1. trigonal barium strontium silver phosphide (BaSrAg2P2) in P-3m1, -1.2% (0001) biaxial strain: r²SCAN lowest zone-center optical phonon frequency (negative if imaginary) 76.75 1/cm
2. Pd2Ga3 in P-3m1: PBEsol ΔHf -0.56 eV per atom
3. CsFeBP3O11 in Pnma: r2SCAN+U shear modulus 47 GPa, Young's modulus of elasticity 120 GPa
4. trigonal Mn6CN2 in P-31m, (11-20) surface, 9.4 Å thick: PBEsol+DMFT maximum long-time d-shell magnetic moment in the paramagnetic phase 3.493 Bohr magnetons, largest instantaneous d-shell magnetic moment 3.687 Bohr magnetons